Compound & Space group & Theory & Remark & Result \\
\hline
Hf$_2$Pd$_3$Si$_4$ & P-3m1 & DFT-PBEsol & - & unit cell volume (9 atoms) 158.3 Å³; volume per atom 17.59 Å³ \\
BeTlCl$_3$ & C2/m & DFT (r2SCAN) & - & unit cell volume 504.9 Å³; number of atoms in the cell 20 \\
La$_5$HgN$_2$ & Cmmm & DFT (r2SCAN) & - & unit cell volume 418.4 Å³; number of atoms in the cell 16; volume per atom 26.15 Å³ \\
SnCd$_4$S$_2$Te$_3$ & R3m & PBEsol+D3(BJ) & - & unit cell volume (hexagonal axes) 924.2 Å³; number of formula units Z 3 \\
MnIr$_2$ & Cmmm & hybrid DFT (HSE06) & - & unit cell volume (Z = 4) 170.2 Å³ \\
BaMnNiSbAs & C222$_1$ & DFT-PBEsol & - & unit cell volume (20 atoms) 436.0 Å³ \\
LuNi$_2$Ge$_2$ & I4/mmm & DFT (r2SCAN) & - & unit cell volume (Z = 2) 154.6 Å³ \\
GdMnTeO$_6$ & C2/c & r2SCAN+U & - & unit cell volume (Z = 4) 459.0 Å³ \\
Rb$_2$LiBaCl$_5$ & I4/mcm & DFT-PBE & - & unit cell volume 1030 Å³; number of atoms in the cell 36; volume per atom 28.61 Å³ \\
BaI$_2$ & P-62m & DFT-PBE & - & unit cell volume 391.8 Å³; number of atoms in the cell 9 \\
AcCoC$_2$ & Amm2 & DFT (r2SCAN) & - & unit cell volume 117.2 Å³; number of atoms in the cell 8; volume per atom 14.65 Å³ \\
SrP & Immm & optB88-vdW & - & unit cell volume (Z = 4) 242.5 Å³ \\
SrHI & P4/nmm & DFT (r2SCAN) & - & unit cell volume 164.2 Å³; number of formula units Z 2 \\
TiSi & Cmmm & DFT-PBEsol & - & unit cell volume 56.40 Å³; number of atoms in the cell 4; volume per atom 14.10 Å³ \\
Y2ZnNiSe5 & Cm & r2SCAN+rVV10 & - & unit cell volume 2714 Å³; number of formula units Z 12 \\
KBa$_5$BiZn$_3$Ge$_5$O$_{21}$ & P2 & DFT (r2SCAN) & - & unit cell volume (72 atoms) 1194 Å³ \\
B32 LiCd & - & PET-OMat-S (machine-learned potential) & - & unit cell volume (Z = 8) 307.5 Å³ \\
Ta$_3$Mo$_5$ & Im-3m & MACE-MPA-0 (machine-learned potential) & - & unit cell volume (Z = 2) 265.3 Å³; volume per atom 16.58 Å³ \\
BiIn4Te3 & I4/mmm & r2SCAN+rVV10 & - & unit cell volume (16 atoms) 476.5 Å³ \\
HfZrCdAg & P4mm & r2SCAN+SOC & - & unit cell volume (4 atoms) 83.01 Å³ \\
Ta$_2$W$_5$ & C2/m & hybrid DFT (HSE06) & - & unit cell volume 228.8 Å³; number of formula units Z 2 \\
La2Co4Sb3As & Amm2 & hybrid DFT (HSE06) & doubtful: it relaxed to a cell whose proportions differ from the given one's by over 8% & unit cell volume (20 atoms) 428.6 Å³ \\
Ca$_2$MnF$_6$ & P-3m1 & r2SCAN+U & - & unit cell volume 115.0 Å³; number of atoms in the cell 9 \\
Tl$_2$Pb$_2$CuO$_6$ & I4/mmm & PET-MAD-S 1.6 (machine-learned potential) & - & unit cell volume (Z = 2) 326.2 Å³ \\